First-principles data

compound	space group	method	energy above hull [meV/atom]	cohesive energy [eV/atom]	states at Fermi level [per eV per atom]	unenhanced Sommerfeld coefficient [mJ/(mol K²)]	density [g/cm³]
La2Ni3Al5	Cmc21	r2SCAN meta-GGA	158	4.46	0.65	15.4	5.47